SevenNet-0 (machine-learned potential) predicts that Ta3VPt4 in Fmm2, orthorhombic has a unit-cell volume (32 atoms) of 518.2 Å³.

DFT-LDA gives alpha-NiS in P63/mmc a unit cell volume of 49.32 Å³ and a number of atoms in the cell of 4.

r2SCAN meta-GGA predicts that RuOF3 in P42/mnm has a volume of the unit cell of 262.2 Å³ and a number of formula units Z of 4.

DFT (PBE) predicts that NdCd2 in Fd-3m, cubic has a unit cell volume of 614.9 Å³ and a number of formula units Z of 8.